## Cr2NiIr2 (space group C2/m)
r²SCAN results
reflectance (450 nm): 66 %
reflectance (550 nm): 68 %
reflectance (633 nm): 68 %
reflectance (650 nm): 68 %

## Ca5MnO6 (space group C2/m), (2 0 1) face
r²SCAN results
surface energy: 0.94 J/m²